First-principles data

As measured, undoped MoO3 (Pnma) has a band gap of 2.9 eV (crystalline). The Ga_Mo defect in MoO3-II (site fraction 1/8) was studied in HSE06, where its computed largest eigenvalue gap in the neighborhood of the Fermi level equals 3.051 eV, its computed electronic gap between occupied and empty levels equals 3.051 eV, its net spin magnetisation per cell equals 1 Bohr magnetons and its highest spin magnetic moment among all atomic sites equals 0.370 Bohr magnetons. Within r²SCAN+U, Ca2TaMoO6 (P21/m, monoclinic) is found to have a hole eff. mass (b direction) of 1.5 m0, a hole effective mass mh* at 9° from [100] of 10 m0 and a hole effective mass at 9° from the normal to the ab plane of 25 m0. Sr2AgSn (P4/mmm, tetragonal) was studied in r²SCAN, where its real dielectric function ε1(633 nm) equals -4.6 and its dielectric loss factor ε″ at 633 nm wavelength equals 10. Within r²SCAN, Y10Ge3Si3 (P-62m, hexagonal) is found to have an Y 4d partial density of states at the Fermi level per eV per Y atom of 0.71, a Ge 4s partial density of states at the Fermi level per eV per Ge atom of 0.006, a Ge 4p partial density of states at the Fermi level per eV per Ge atom of 0.070 and a Si 3p partial density of states at the Fermi level per eV per Si atom of 0.071. Within r²SCAN, Y3Cu2Al4 (C2/m) is found to have an electric field gradient Vzz at Cu of 5.20 ×10²¹ V/m², an EFG asymmetry (Cu) of 0.23, a modulus of the copper nuclear quadrupole coupling e²Qq/h of 27.7 MHz and a position of the highest-frequency peak in the copper NQR spectrum of 14.0 MHz. Within PBEsol+U, YAg5 (F-43m) is found to have an average volume per atom of 18.8 Å³/atom. Within r²SCAN with spin–orbit coupling, p-type carriers in BaSrAg2As2 (P-3m1, trigonal) (remark: The undoped crystal's own electrons and holes change the coefficient by 10 μV/K or more up to 10¹⁸ per cm³ at 600 K and up to 10¹⁹ at 900 K, and the second set's often at heavier doping and lower temperature too. Those values hang on the gap, and on giving electrons and holes the same relaxation time. r2SCAN usually makes a gap too narrow. HSE06 gives these bands a gap of 0.52 eV) is found to have a Seebeck coefficient S at T = 300 K and doping concentration 1e+18 cm⁻³ of 280 uV/K, a Seebeck coefficient S at T = 300 K and doping concentration 1e+19 cm⁻³ of 152 uV/K and a Seebeck coefficient S at T = 300 K and doping concentration 1e+20 cm⁻³ of 57 uV/K. Within MACE-MPA-0 (machine-learned potential), Na substituting for Sr in SrMg2InSn (I4mm) (1 in 9) is found to have a substitution energy of 1.34 eV. Ca2TiGeO6 (I4/m, tetragonal) was studied in optB88-vdW, where its average volume per atom equals 11.1 Å³/atom. Within r²SCAN with HSE06 band edges, the V_Ti defect in anatase TiO2 (I41/amd, tetragonal) (remark: further charges may be stable) is found to have a number of unpaired electrons in the +4 charge state of 0.00, a number of unpaired electrons in the +3 charge state of 1, a number of unpaired electrons in the 0 charge state of 2 and a number of unpaired electrons in the -4 charge state of 0.00. Within r²SCAN, BiScS3 (R3c) is found to have an electron Fröhlich coupling constant of 1.91, a conduction-band polaron binding energy of 64 meV, a dimensionless Fröhlich hole–phonon coupling constant of 1.89, a hole polaron binding energy of 64 meV, a m_pol (holes) of 1.6 m0 and a mean longitudinal optical phonon energy of 33 meV. Within HSE06, CaHf(PO4)2 (C2/m, monoclinic) is found to have a computed band gap Eg of 6.22 eV. Ti4Ga2AlGe5 (I-4m2, tetragonal) was studied in r²SCAN, where its computed band gap Eg equals 0.00 eV. CaMgTi2O6 (R3, rhombohedral) was studied in r²SCAN, where its electron Fröhlich coupling constant equals 5.58 and its mean longitudinal optical phonon energy equals 84 meV. CrPd2Si3 (Pmc21) was studied in r²SCAN, where its max. atomic-sphere spin moment ms equals 0.57 Bohr magnetons and its stabilization energy of the best altermagnetic state over the best competing magnetic state equals -5.5 meV per magnetic atom. Within MACE-MPA-0+D3(BJ) (machine-learned potential), Li2H6PtO6 (P-3) (-2.25% biaxial strain in the (0001) plane, other dimensions held) is found to have a lowest zone-center optical phonon frequency (negative if imaginary) of 199.9 cm-1.